First-principles data

Crystal & Space group & System & Theory & Remark & Result \\
\hline
amorphous P13Sb8S79 & - & - & r2SCAN+rVV10 & a learned potential made the glass; this method failed its lab check; its conductivities tend to be low & AF thermal conductivity at 600 K 0.168 W/(m·K) \\
Pb5Zr2Ti3O15 & Pmm2 & (100) surface, ending in Zr2Ti3O10 over Pb5O5, from the bulk band edges & HSE06 & - & surface electron affinity χ 2.56 eV \\
amorphous InGeSe (atomic ratio In:Ge:Se = 19:47:34) & - & - & r2SCAN+rVV10 & a learned potential made the glass; this method failed its lab check; its conductivities tend to be low & AF thermal conductivity at 600 K 0.242 W/(m·K) \\
Ca2YSnO & P4/mmm & - & r2SCAN & - & average volume of calcium atoms by Bader partitioning 14.1 Å³; average volume of yttrium atoms by Bader partitioning 18.4 Å³; average volume of tin atoms by Bader partitioning 48.0 Å³; average volume of oxygen atoms by Bader partitioning 14.8 Å³ \\
AuLa$_{3}$O$_{6}$ & P2/m & calculated at 600 K & r2SCAN & - & isochoric heat capacity Cv 2.54 MJ/(m³ K) \\
Co$_{2}$P$_{3}$O$_{10}$ & P2$_{1}$/m & - & r2SCAN+U shifted to the HSE06 gap & - & index of refraction along b at a wavelength of 589 nm 1.16; principal index of refraction at λ = 589 nm with vibration direction 30° from c 1.49; refractive index for 589 nm light polarised at an angle of 22° to the a-axis 1.97 \\
GaCu$_{8}$Ge$_{2}$ & Immm & - & r2SCAN & - & average volume of copper atoms by Bader partitioning 12.3 Å³; average volume of gallium atoms by Bader partitioning 13.2 Å³; average volume of germanium atoms by Bader partitioning 15.1 Å³ \\
HfTiO4 & I41/a & (112) surface, ending in O over 2 O, from the bulk band edges & r2SCAN & - & surface IP 7.19 eV \\
CePO4 & P21/c & - & HSEsol & - & net magnetization 0.17 μB/atom \\
InPd$_{5}$P & P4/mmm & - & r2SCAN & - & shear modulus of elasticity 59.8 GPa; elastic modulus 161 GPa; ν 0.34; theoretical density 10.4 g/cc; inverse volume compressibility 171 GPa; universal anisotropy factor A$_{U}$ 0.79 \\
Ge3As2P & C2/m & - & r2SCAN+rVV10 shifted to the HSE06 gap & - & theoretical offset of the absorption onset above the band gap 0.40 eV; direct absorption edge (α = 10 μm⁻¹) 2.31 eV; α$_{dir}$(589 nm) 7.5 per μm; photovoltaic efficiency limit of a 0.5 μm film from direct optical transitions 23.5 % \\
Ni$_{7}$Nd$_{2}$P$_{4}$ & Pmn2$_{1}$ & - & r2SCAN & - & colour parameter L* 73; CIE a* 3; CIE b* 5; C* value in CIELAB color space 6 \\
InBiTe$_{3}$ & P2$_{1}$/m & - & r2SCAN+rVV10 & - & volume per atom 39.0 A^3/atom \\
Sn$_{6}$Te$_{3}$Se$_{2}$S & C2/m & - & HSE06 & - & theoretical band gap E$_{g}$ 0.00 eV \\
SnPt$_{2}$U$_{2}$ & P4$_{2}$/mnm & - & r2SCAN & - & 5s orbital population per Sn atom (occupied states) 1.3; band center ε_5s − E$_{F}$ of occupied Sn states -7.50 eV; 5p orbital population per Sn atom (occupied states) 2.5; band center ε_5p − E$_{F}$ of occupied Sn states -2.81 eV \\
Co$_{4}$P$_{4}$Se$_{3}$S & R3 & - & PBEsol+U & - & effective mass of electrons 2.52 m_0 \\